1. La3Cd2 (I4/mmm): HSE unit-cell volume (10 atoms) 323.2 Å³
2. K3SrV3O3H9F23 (P3): HSE unit-cell volume (Z = 1) 639.2 Å³